Computed values

PtPd2Si2 in P4/mbm; PBEsol; energy of formation: -0.58 eV per atom
InVO4 in Cmcm; r²SCAN; energy of formation: -2.28 eV per atom
C26H24N2O4 in P-1; r²SCAN+rVV10; energy of formation: -0.17 eV per atom
La4BiTe2S in P2/m; r²SCAN+rVV10; energy of formation: -1.83 eV per atom
Ti2AuC in Cmcm; r²SCAN; energy of formation: -0.77 eV per atom
SrGe2BrCl5 in Cm; rVV10 (remark: doubtful: the cells may differ in a second way, such as a distortion that only some of them made, so their differences needn't come from the stated change); energy of formation: -1.54 eV per atom
CoPt5 in P-62m; PBEsol; energy of formation: 0.03 eV per atom
Sr2Nb2O7 in Cmc21; r²SCAN; energy of formation: -3.20 eV per atom
cubic GaMo4S8; HSE06; energy of formation: -0.89 eV per atom
C22H32N2O5 in P1; r²SCAN+rVV10; energy of formation: -0.27 eV per atom
NdReGe in P4/nmm; TM (remark: doubtful: it includes the strain energy of another functional's geometry); energy of formation: -0.37 eV per atom
Ca2HgO2Cl2 in C2/m; MACE-MPA-0+D3(BJ) (machine-learned potential); energy of formation: -2.26 eV per atom
MgCd2Zn4Te7 in R3m; LDA (remark: doubtful: it includes the strain energy of another functional's geometry); energy of formation: -0.31 eV per atom
Pt8Ag in I4/mmm; PBEsol; energy of formation: 0.02 eV per atom
PdAu2Bi2 in C2/m; r²SCAN; energy of formation: -0.07 eV per atom
NaAgBr6 in R-3; PET-MAD-S 1.6 (machine-learned potential); energy of formation: -0.49 eV per atom